Ba2CoWO6 (space group Fm-3m) / r²SCAN0 / volume of the conventional unit cell (40 atoms): 527.6 Å³
Ir2Ti (space group Cmmm) / PET-MAD-S 1.6 (machine-learned potential) / volume of the conventional unit cell: 174.5 Å³ / number of atoms in the cell: 12 / volume per atom: 14.54 Å³
Na3OSb (space group P-1) / r²SCAN+rVV10 / volume of the conventional unit cell (Z = 6): 640.5 Å³
Sn5SSe4 (space group C2/m) / PET-OMat-S (machine-learned potential) / volume of the conventional unit cell (20 atoms): 544.2 Å³